CoInSc2 (P4/mmm, #123) / r2SCAN meta-GGA / unit cell volume (4 atoms): 76.32 Å³ / volume per atom: 19.08 Å³